Simulation summary

formula; symmetry; system; theory; defect's acceptor level, above the valence-band top [eV]; defect's deepest level, from the nearer band edge [eV]
Y3IrO6; R-3; Fe on Ir's site; r2SCAN, against HSE06's band edges; 1.75; 1.75